Calculated properties

Calculations on WCu2Te4 (space group P-42c) with r²SCAN+rVV10 yield a unit-cell volume (Z = 2) of 390.3 Å³.
With r²SCAN+rVV10, we obtain for NpS3 (space group P2_1/m) a unit-cell volume (8 atoms) of 189.5 Å³.
Calculations on Ag2BeGeTe3S (space group P1) with PBEsol yield a unit-cell volume (8 atoms) of 203.3 Å³.
With r2SCAN, we obtain for Be2SiON2 (space group P63mc) a unit-cell volume of 284.8 Å³ and a number of formula units Z of 6.
With r2SCAN, we obtain for In2Ag2GeSe6 (space group Cc) a unit-cell volume (44 atoms) of 1182 Å³ and a volume per atom of 26.87 Å³.
Calculations on D022 Al3Ti (space group I4/mmm) with LAK yield a unit-cell volume (8 atoms) of 126.6 Å³.
Calculations on B2 RhTi with PBE yield a unit-cell volume of 30.06 Å³ and a number of formula units Z of 1.
Calculations on Zn5MgO6 (space group Cm) with PBEsol yield a unit-cell volume of 284.6 Å³, a number of formula units Z of 2 and a volume per atom of 11.86 Å³.
With SevenNet-0 (machine-learned potential), we obtain for Ga6Pt4La (space group P-6m2) a unit-cell volume (11 atoms) of 196.1 Å³.
With MS2, we obtain for hexagonal La2O3 a unit-cell volume (Z = 1) of 80.75 Å³.
Calculations on PtHf3 (space group Pm-3n) with LAK yield a unit-cell volume (Z = 2) of 160.7 Å³.
Calculations on GaAgSe2 (space group P-4m2) with r2SCAN yield a unit-cell volume of 99.32 Å³ and a number of formula units Z of 1.